DFT results

crystal, symmetry, system, theory, remark, result
monoclinic TiZr3P2Te4, Pm, -, r2SCAN+D3(BJ), -, density 6.119 g/cc; mean nearest-neighbour distance 2.685 Å; unit-cell parameter a 6.548 Å; b 3.779 Å; lattice parameter c 10.04 Å; interaxial angle β in the conventional cell 102.5 deg
tetragonal Cd4TeSe2S, I-42m, holes, HSE06 + SOC, -, Seebeck coefficient S at T = 900 K and doping concentration 1e+18 cm⁻³ 669 μV K⁻¹; Seebeck coefficient S at T = 900 K and doping concentration 1e+19 cm⁻³ 472 μV K⁻¹; Seebeck coefficient S at T = 900 K and doping concentration 1e+20 cm⁻³ 280 μV K⁻¹; Seebeck coefficient S at T = 900 K and doping concentration 1e+21 cm⁻³ 121 μV K⁻¹
orthorhombic TaScO4, Cmmm, -, HSE06, doubtful: two programs disagree under PBEsol, lowest Γ-point phonon frequency excluding acoustic modes (imaginary reported as negative) 20.45 cm-1
YScCu4, Immm, -, r2SCAN, -, interband ε2 at 3 eV 10; interband ε2 at 5 eV 6.1
tetragonal Ir2ZrSi2, I4/mmm, -, r2SCAN, -, Zr-site Vzz -2.18 ×10²¹ V/m²; ηQ(Zr) 0.00; absolute value of the nuclear quadrupole coupling constant of zirconium 9.26 MHz; highest ν_NQR(Zr) 2.78 MHz; ηQ(Si) 0.00
orthorhombic ScSI, Pmmn, -, r2SCAN0, -, formation energy per atom -2.0 eV/atom
"SrGeO3/SrTi0.25Sn0.75O3 heterojunction, pseudomorphic on SrTiO3(001)", -, -, a dielectric-dependent hybrid + SOC, this method failed a lab check: barrier for electrons, conduction band discontinuity ΔEc (positive if higher in the second layer) 2.695 eV
hexagonal WSi2, P6222, "Sb on Si's site, in the growth that favours it most", r2SCAN with HSE06 band edges, further charges may be stable, midgap formation energy 3.34 eV
orthorhombic PtSb2, Pnnm, -, r2SCAN, -, ε′(633 nm) 20; imaginary part of the dielectric function at 633 nm 27
A15 Nb3Te(100) slab, -, "outermost layer half a layer of Nb, subsurface Nb2Te", r2SCAN, -, outward displacement of the outermost Nb atoms relative to the slab centre -0.30 Å
AuTi2As3, P-4m2, -, PET-OMat-S (machine-learned potential), -, elastic stiffness constant C11 149.3 GPa; elastic stiffness constant C12 113.2 GPa; elastic stiffness constant C13 70.44 GPa; elastic stiffness constant C33 164.3 GPa; elastic stiffness constant C44 -5.07 GPa
orthorhombic SnCdCu2S2Se2, Fmm2, "lead-for-tin substitution, 1-in-4 replacement", HSE06, -, computed HOMO-LUMO gap 0.639 eV
monoclinic Sn2HgCu5Te4Se4, P2, -, r2SCAN, -, net magnetization 0.0 μB/atom
Fe11Co5, P4/mmm, -, r2SCAN + SOC, -, MAE per unit volume 0.11 MJ/m³; magneto-crystalline anisotropy energy E_MCA 0.0078 meV per magnetic atom; μ₀H_K 0.11 T; magnetic hardness parameter 0.15; BH_max limit 208 kJ/m³; spin magnetization 2.48 T
rhombohedral GaScO3, R3c, -, r2SCAN, -, shear elastic modulus 83 GPa; Young's modulus 219 GPa
triclinic C13H15NO6, P-1, -, HSE06, -, computed minimum direct energy gap 3.87 eV; computed band gap including spin-orbit coupling 3.70 eV